Computed values

Mg2MnTaO6 (P1) was studied in r²SCAN+U, where its formation energy from the elements equals -2.9 eV per atom.
Within mBEEF, InAl5P3Sb3 (P3m1) (+1.6% biaxial strain in the (0001) plane, other dimensions held) is found to have a strain energy of 5.995 meV per atom and an average in-plane stress (tensile positive) of 2.330 GPa.
Sc₃Cu₄Ge₂ (P6̄2m) was studied in r²SCAN, where its interband imaginary permittivity ε″ at 3 eV equals 12 and its interband imaginary permittivity ε″ at 5 eV equals 10.
Ba₃Al₃P₅ (R3̄c) was studied in HSE, where its calculated direct band gap equals 2.20 eV and its calculated fundamental gap including spin–orbit effects equals 2.12 eV.